## Al2TaNbO8 (Imm2, #44)
DFT-PBEsol results
direction-averaged optical dielectric constant: 4.974
directionally averaged long-wavelength refractive index: 2.230

## MgZn4SeTe4 (R3m, #160)
DFT-r2SCAN results
remark: doubtful
direction-averaged optical dielectric constant: 7.002
directionally averaged long-wavelength refractive index: 2.646

## Mg4GeSe3S2 (Cm)
DFT-PBEsol results
remark: doubtful
direction-averaged optical dielectric constant: 10.78
directionally averaged long-wavelength refractive index: 3.284

## NaLi2AgHfS4 (P-42m, #111)
r2SCAN+D3(BJ) results
direction-averaged optical dielectric constant: 3.703
directionally averaged long-wavelength refractive index: 1.924
n_e − n_o: 0.164

## ordered In0.4Al0.6N (R3m, #160), +1% (0001) biaxial strain
DFT-PBEsol results
remark: doubtful
direction-averaged optical dielectric constant: 6.076
directionally averaged long-wavelength refractive index: 2.465

## Ba2GeO4 (I4/mmm)
PBEsol+D3(BJ) results
direction-averaged optical dielectric constant: 4.548
directionally averaged long-wavelength refractive index: 2.133
n_e − n_o: -0.035
observed: Ba2GeO4 (orthorhombic, Pnma): refractive index = 1.87 (at 589 nm, greatest principal value)

## Cd2GeSiAsP3 (P1, #1)
DFT-PBEsol results
remark: doubtful
direction-averaged optical dielectric constant: 12.71
directionally averaged long-wavelength refractive index: 3.565

## Sr2ZrPdO6 (Fm-3m, #225)
DFT-r2SCAN results
direction-averaged optical dielectric constant: 5.793
directionally averaged long-wavelength refractive index: 2.407
n_e − n_o: 0.000